DFT results

When CaAl2Si2-type BaCd$_2$As$_2$ is calculated with DFT (r2SCAN), the magnetic moment is 0.00 μB per formula unit.
We ran optB86b-vdW on CsCeCdSe$_3$ (Cmcm, No. 63) and found that its magnetic moment is 1.00 μB per formula unit.
We ran DFT (r2SCAN) on NbCrMn$_4$ (F-43m, No. 216) and found that its magnetic moment is 0.00 μB per formula unit.
When MoSCl (P-1, No. 2) is calculated with rev-vdW-DF2, the magnetic moment is 0.00 μB per formula unit.
When Zr$_2$CSb$_2$ (P-3m1, No. 164) is calculated with DFT (r2SCAN), the magnetic moment is 0.00 μB per formula unit.
We ran DFT-PBEsol on WCo2 (Fd-3m) and found that its magnetic moment is 0.44 μB per formula unit.
When SiClF2 (P-1) is calculated with r2SCAN+rVV10, the magnetic moment is 0.00 μB per formula unit.
When Co$_3$Cu$_3$Al$_2$ (Fmmm, No. 69) is calculated with DFT-PBEsol (remark: another spin order may be lower), the magnetic moment is 2.23 μB per formula unit.
We ran HSEsol on FeIrCo$_4$ (Pmmm, No. 47) (remark: not the ground state) and found that its magnetic moment is 11.79 μB per formula unit.
We ran DFT (r2SCAN) on Mg$_3$B$_2$N$_4$ (P2$_1$/c, No. 14) and found that its magnetic moment is 0.00 μB per formula unit.
We ran WC on MnNiZn6 (Fm-3m) (remark: not the ground state) and found that its magnetic moment is 2.10 μB per formula unit.
We ran DFT (r2SCAN) on Ti4Ni2In5 (P2/m) and found that its magnetic moment is 0.52 μB per formula unit.
We ran r2SCAN+rVV10 on VNi3P3 (Pmmn) and found that its magnetic moment is 0.00 μB per formula unit.
When MnAg$_4$Au$_5$ (P4/mmm, No. 123) is calculated with DFT (r2SCAN), the magnetic moment is 0.00 μB per formula unit.
We ran DFT (r2SCAN) on TaRuPt4 (F-43m) (remark: another spin order may be lower) and found that its magnetic moment is 1.48 μB per formula unit.
We ran DFT-PBE on Na$_3$CrO$_3$N (Pmn2$_1$, No. 31) and found that its magnetic moment is 0.00 μB per formula unit.
We ran DFT (r2SCAN) on NbW$_2$Mo$_3$Co$_7$ (R3m, No. 160) (remark: another spin order may be lower) and found that its magnetic moment is 10.38 μB per formula unit.
We ran v2-sregTM on AgCr4MnSe8 (F-43m) and found that its magnetic moment is 16.00 μB per formula unit.
When Sb$_2$O$_2$(C$_2$O$_4$) (C2/m, No. 12) is calculated with r2SCAN+U+rVV10, the magnetic moment is 0.00 μB per formula unit.
When MnPd$_2$PtO$_6$ (Cmmm, No. 65) is calculated with AM05 (remark: another spin order may be lower), the magnetic moment is 4.36 μB per formula unit.
When Mn3Fe2O2F8 (Pnnm) is calculated with r2SCAN+U, the magnetic moment is 0.00 μB per formula unit.
We ran r2SCAN+rVV10 on AgCu$_2$AsS$_4$ (Pmn2$_1$, No. 31) and found that its magnetic moment is 0.00 μB per formula unit.
When Co2Ga2SiO8 (C2/m) is calculated with PBE+U, the magnetic moment is 0.00 μB per formula unit.
When Hf3N (P6322) is calculated with r2SCAN+rVV10, the magnetic moment is 0.00 μB per formula unit.
We ran DFT (r2SCAN) on Na6VO4(O2)2 (P21/m) (remark: the magnetic order is undecided) and found that its magnetic moment is 1.00 μB per formula unit.
We ran DFT (r2SCAN) on VCu5 (Cmmm) (remark: not the ground state) and found that its magnetic moment is 2.66 μB per formula unit.
We ran DFT (r2SCAN) on VCrPt$_2$ (P4/mmm, No. 123) (remark: doubtful; other calculations of this phase find no net moment) and found that its magnetic moment is 1.30 μB per formula unit.
When GdF$_3$ (P6$_3$/mmc, No. 194) is calculated with DFT (r2SCAN) (remark: the magnetic order is undecided), the magnetic moment is 7.0 μB per formula unit.
We ran hybrid DFT (HSE06) on HfSnO4 (P2/c) and found that its magnetic moment is 0.00 μB per formula unit.
When Pt$_2$Rh$_2$UTh (#129) is calculated with DFT (r2SCAN), the magnetic moment is 0.00 μB per formula unit.
When Li$_4$Mg$_2$GeSi$_3$Te$_4$S$_8$ (P1, No. 1) is calculated with DFT (r2SCAN), the magnetic moment is 0.00 μB per formula unit.
When Hf$_3$As$_3$Te (I-43m, No. 217) is calculated with DFT (r2SCAN), the magnetic moment is 0.00 μB per formula unit.